First-principles data

Calculations on WZrSi (#62) with r2SCAN meta-GGA yield a cell volume V of 202.1 Å³, a number of atoms in the cell of 12 and a volume per atom of 16.84 Å³.
With DFT (PBEsol), we obtain for Sr₂BaH₃O₃Br₃ (#146) a cell volume V (hexagonal axes, Z = 3) of 711.4 Å³.
Calculations on Pb₂Cu₂Mg₃P₄ (#164) with r2SCAN meta-GGA yield a cell volume V (11 atoms) of 219.1 Å³.
With HSEsol, we obtain for Rh₃Ru₂OsBa₃P₆ (#22) a cell volume V of 1153 Å³ and a number of atoms in the cell of 60.
Calculations on ZrAu2CuZn2 (C2/m) with DFT (PBEsol) yield a cell volume V of 192.4 Å³ and a number of formula units Z of 2.
Calculations on AlInTiHf (#139) with HISS yield a cell volume V of 300.4 Å³, a number of formula units Z of 4 and a volume per atom of 18.77 Å³.
Calculations on InScGeSiO₇ (#1) with SevenNet-l3i5 (machine-learned potential) yield a cell volume V of 139.0 Å³ and a number of atoms in the cell of 11.
Calculations on LiBaMnO3 (C2/m) with r²SCAN+U yield a cell volume V of 639.4 Å³ and a number of atoms in the cell of 48.
With PET-OMAD-S (machine-learned potential), we obtain for Sn₂CuPd (#225) a cell volume V of 289.4 Å³ and a number of formula units Z of 4.
Calculations on Rh₆Ni₂W (#12) with r2SCAN meta-GGA yield a cell volume V (Z = 2) of 238.7 Å³.
With DFT (PBEsol), we obtain for Al₄P₃As (#156) a cell volume V (8 atoms) of 168.4 Å³ and a volume per atom of 21.06 Å³.
With r2SCAN meta-GGA, we obtain for Be2CdHgS4 (I-4) a cell volume V of 305.9 Å³ and a number of formula units Z of 2.
Calculations on LiCaHfNbO6 (F-43m) with DFT (PBEsol) yield a cell volume V (Z = 4) of 510.5 Å³.
Calculations on Ga₂PAs (#156) with PET-OMat-S (machine-learned potential) yield a cell volume V (4 atoms) of 89.25 Å³ and a volume per atom of 22.31 Å³.
Calculations on CaBa (#166) with SOGGA11 yield a cell volume V (hexagonal axes) of 380.6 Å³ and a number of formula units Z of 3.
With PET-MAD-S 1.6 (machine-learned potential), we obtain for MoNiAg2Al6 (Amm2) a cell volume V (20 atoms) of 300.9 Å³ and a volume per atom of 15.05 Å³.